First-principles data

r2SCAN+rVV10 gives hexagonal V2GaC(0001) on tetragonal RbAgO(101) a shortest nearest-neighbour distance across the interface of 1.96 Å and an interface dipole potential of 3.44 eV.

r2SCAN+rVV10 predicts that hexagonal V2AlC(0001) on orthorhombic Ca2Al2O5(010) has a shortest nearest-neighbour distance across the interface of 2.03 Å and an interface dipole potential of 1.47 eV.

r2SCAN+rVV10 gives R-3m PtCoO2(01-12) on I-42d CdSnP2(100) a shortest nearest-neighbour distance across the interface of 2.19 Å and an interface dipole potential of 0.434 eV.

r2SCAN+rVV10 predicts that Fm-3m Pd(111) on I4122 CdAs2(110) has a shortest nearest-neighbour distance across the interface of 2.31 Å and an interface dipole potential of 1.48 eV.

r2SCAN+rVV10 predicts that P21/c Pd7Se2(001) on I-42d CuAlS2(110) has a shortest nearest-neighbour distance across the interface of 2.32 Å and an interface dipole potential of -0.29 eV.

r2SCAN+rVV10 gives P21/m ZrTe3(001) on Pbam PbZrO3(001) a shortest nearest-neighbour distance across the interface of 3.30 Å and an interface dipole potential of -0.16 eV.

r2SCAN+rVV10 predicts that cubic NbN(100) on tetragonal InGaP2(112) [zincblende (110)] has a shortest nearest-neighbour distance across the interface of 2.57 Å and an interface dipole potential of -1.85 eV.

r2SCAN+rVV10 predicts that Im-3m Li(110) on P63mc AlN(10-10) has a shortest nearest-neighbour distance across the interface of 1.91 Å and an interface dipole potential of -0.585 eV.